Task: estimate the r²SCAN result for Ca2ScVO6 (P2_1/c).
Answer: me* along b 1.2 m₀, electron m* at 19° relative to the c axis 1.3 m₀ and electron effective mass m* along a direction tilted 19° from the reciprocal axis a* 1.4 m₀

Q: What does r²SCAN give for Hf2Mn2In (Cmmm)?
A: The ωp is 2.59 eV, the rms electron group velocity at EF is 2.67 ×10⁵ m/s, the resistivity–mean free path product (ρλ) is 20.9 ×10⁻¹⁶ Ω m², the lowest plasma frequency ωp is 1.53 eV, the largest principal plasma frequency is 3.40 eV and the product of bulk resistivity and mean free path (ρ0λ) along the optimal axis is 12.7 ×10⁻¹⁶ Ω m².

Task: estimate the r2SCAN+rVV10 shifted to the HSE06 gap result for AgHgSI (Pmma).
Answer: calculated offset of the absorption onset above the band gap 0.18 eV, E_onset (direct absorption, α = 10/μm) 3.44 eV, 589 nm absorption coefficient due to k-conserving transitions 0.00 per μm and η_max of an ideal 0.5 μm thick solar cell (direct transitions only) 11.3 %

Task: estimate the r2SCAN+rVV10 result for In3GeTe4 (R-3m).
Answer: formation energy -0.29 eV/atom

Q: What does r²SCAN give for the (100) surface of CaRhO3 (Cmcm) (ending in CaRhO3 over CaRhO3)?
A: The surface energy per unit area is 1.99 J m⁻².

Task: estimate the HSE06 result for ScPS4 (P2_1/c).
Answer: calculated electronic band gap 3.21 eV

Q: What does r²SCAN give for Zn3InGaO6 (R3m)?
A: The shear modulus G is 54 GPa and the E is 147 GPa.

Task: estimate the r²SCAN result for PdAu2F8 (P2_1/c).
Answer: C46 -2.5 GPa

Task: estimate the LDA result for Co (R-3m).
Answer: electronic DOS in a window of about ±0.2 eV centered on the Fermi energy 1.019 states/eV per atom, Fermi velocity averaged over the Fermi surface 3.088 10⁵ m/s, spin polarisation in the vicinity of the Fermi level -53.47 % and largest single-site spin moment (m_max) 1.569 μ_B
Measurements on Co (P63/mmc) find an ordered moment of 1.72 μB (for Co, 0 K, neutron diffraction).

Task: estimate the r²SCAN result for TmFe6Sn6 (P6/mmm).
Answer: unscreened free-electron (Drude) plasma energy 2.36 eV, minimum Drude plasma frequency over polarization directions 2.19 eV, first (lowest) plasmon energy 15.80 eV, total solar absorptance of an opaque surface 46 %, visible light transmittance of a 10 nm film 21 % and hyperbolic window width 0.00 eV

Task: estimate the HSE06 result for a thin (101)-oriented layer of Nb2Pt (about 12 Å thick, with vanadium in place of the outermost niobium).
Answer: electronic DOS in a window of about ±0.2 eV centered on the Fermi energy 0.617 states/eV per atom, spin polarisation in the vicinity of the Fermi level 2.83 % and largest single-site spin moment (m_max) 2.401 μ_B

Task: estimate the AMSET without the carriers' screening of phonons (r2SCAN's bands fitted to HSE06's, with spin-orbit coupling) result for YAgTe2 (P3m1) (temperature: 900, bands: hse06, carriers: holes, doping: 19).
Answer: μp at 900 K from AMSET 15 cm2/V·s, hole mobility μh at 900 K along the second-highest-mobility axis (AMSET) 14 cm2/V·s, relative contribution of polar optical phonons to hole scattering in the pure crystal at 900 K 96 %, hole POP scattering rate at 900 K (undoped crystal) 210.0 per ps, AMSET-calculated mobility at 900 K for a hole concentration of 10¹⁹ cm⁻³ 14 cm2/V·s and AMSET electrical conductivity at 900 K for a hole concentration of 10¹⁹ cm⁻³ 23 S/cm

Task: estimate the r2SCAN+U result for K3Na3NiF8 (R-3m).
Answer: dNN(Ni–F) 2.04 angstrom, dNN(Na–F) 2.31 angstrom and dNN(K–F) 2.59 angstrom

Q: What does r²SCAN give for Cs2KSbBr6 (Fm-3m)?
A: The bulk modulus B0 is 15 GPa.

Task: estimate the PBEsol result for CaPdSn (P4/nmm) (on the lattice of CaNiSn).
Answer: lowest ω_opt(Γ) (< 0 if imaginary) 64.62 1/cm

Q: What does r²SCAN give for V3GaAl (C2/m)?
A: The shear modulus G is 79.5 GPa, the E is 195 GPa, the Poisson ratio is 0.23, the calculated density is 5.77 g/cm^3, the bulk modulus is 118 GPa and the universal anisotropy factor AU is 1.2.

Q: What does HSE06 give for TiSiC2 (P-4m2) (+1% strain applied along the [001] axis)?
A: The calculated electronic band gap is 0.99 eV.

Task: estimate the r²SCAN result for the (111) surface of B2 TiRu (Pm-3m).
Answer: surface energy per unit area 3.10 J m⁻²

Q: What does HSE06 give for AgMgGaSe3 (C222)?
A: The calculated electronic band gap is 1.60 eV.

Task: estimate the strained cells' stresses (r2SCAN) result for chalcopyrite MgSnAs2 (temperature: 900, bands: hse06, carriers: electrons, doping: 19).
Answer: input longitudinal modulus for the AMSET calculation 87 GPa

Task: estimate the r²SCAN result for NaTi5Se8 (C2/m).
Answer: shear modulus G 29.6 GPa, E 74.3 GPa, Poisson ratio 0.26, calculated density 4.95 g/cm^3, bulk modulus 50.3 GPa and universal anisotropy factor AU 0.62

Q: What does r2SCAN+rVV10 give for ordered CuIn0.5Al0.5Te2 (I-42m)?
A: The one-dimensional r.m.s. amplitude of vibration of copper atoms at 0 K is 0.053 angstrom, the one-dimensional r.m.s. amplitude of vibration of indium atoms at 0 K is 0.042 angstrom, the one-dimensional r.m.s. amplitude of vibration of aluminum atoms at 0 K is 0.054 angstrom and the one-dimensional r.m.s. amplitude of vibration of tellurium atoms at 0 K is 0.039 angstrom.

Q: What does r²SCAN give for SrIr2Sb2 (C2/m)?
A: The L* is 73, the a* coordinate in CIELAB color space is -4, the CIELAB b* is 4 and the C* value in CIELAB color space is 5.

Task: estimate the r2SCAN+rVV10 result for Ba3Rh2Bi4 (C2/m).
Answer: average Bader volume of Ba 28.8 Å³, average Bader volume of Rh 23.1 Å³ and average Bader volume of Bi 37.3 Å³